First-principles data

[DFT-r2SCAN] Cd2ThS4 (Cmmm): wavenumber of the lowest-lying optical phonon at the Brillouin zone centre (negative if imaginary) = 22.45 1/cm
[DFT-r2SCAN] TlGaPAs (R3m, no. 160): wavenumber of the lowest-lying optical phonon at the Brillouin zone centre (negative if imaginary) = 29.73 1/cm
[DFT-r2SCAN] Ag2Cu5 (I4/mmm, no. 139): wavenumber of the lowest-lying optical phonon at the Brillouin zone centre (negative if imaginary) = 70.43 1/cm
[DFT-PBEsol] CaAgAsO4 (Cmcm, no. 63): wavenumber of the lowest-lying optical phonon at the Brillouin zone centre (negative if imaginary) = 37.65 1/cm
[DFT-PBEsol] Gd3GaO (Pm-3m), -3.6% uniaxial strain along [001], other dimensions held (remark: not the ground state): wavenumber of the lowest-lying optical phonon at the Brillouin zone centre (negative if imaginary) = 94.55 1/cm
[PET-MAD-S 1.6 (machine-learned potential)] Cd2HfO4 (C2/m): wavenumber of the lowest-lying optical phonon at the Brillouin zone centre (negative if imaginary) = 59.41 1/cm
[PET-MAD-S 1.6 (machine-learned potential)] ordered W0.75Mo0.25C (Amm2, no. 38): wavenumber of the lowest-lying optical phonon at the Brillouin zone centre (negative if imaginary) = 166.0 1/cm
[DFT (LDA)] Mg2Sc2Cu (I4/mmm): wavenumber of the lowest-lying optical phonon at the Brillouin zone centre (negative if imaginary) = 109.7 1/cm
[PET-OMat-S (machine-learned potential)] V9Ti2Re (Cmmm, no. 65), +2% (010) biaxial strain: wavenumber of the lowest-lying optical phonon at the Brillouin zone centre (negative if imaginary) = 122.7 1/cm
[DFT-PBEsol] CrCu5 (P4/mmm) (remark: not the ground state; doubtful): wavenumber of the lowest-lying optical phonon at the Brillouin zone centre (negative if imaginary) = 91.31 1/cm
[DFT (LDA)] zinc(II) oxide: wavenumber of the lowest-lying optical phonon at the Brillouin zone centre (negative if imaginary) = 94.65 1/cm
[PET-OMat-S (machine-learned potential)] ScRhPdCd (F-43m, no. 216): wavenumber of the lowest-lying optical phonon at the Brillouin zone centre (negative if imaginary) = 128.5 1/cm
[WC] Li3AuCl4 (R3m, no. 160): wavenumber of the lowest-lying optical phonon at the Brillouin zone centre (negative if imaginary) = -45.06 1/cm
[vdW-DF3-opt2] InSiS3 (P-31m, no. 162), -1% (0001) biaxial strain: wavenumber of the lowest-lying optical phonon at the Brillouin zone centre (negative if imaginary) = 46.98 1/cm
[rigid-ion Morse (force field)] ordered Mg0.2Zn0.8O (C2/m, no. 12): wavenumber of the lowest-lying optical phonon at the Brillouin zone centre (negative if imaginary) = 147.2 1/cm
[DFT-PBEsol] zinc-blende InP (F-43m), +3.6% shear strain between [001] and [110]: wavenumber of the lowest-lying optical phonon at the Brillouin zone centre (negative if imaginary) = 291.8 1/cm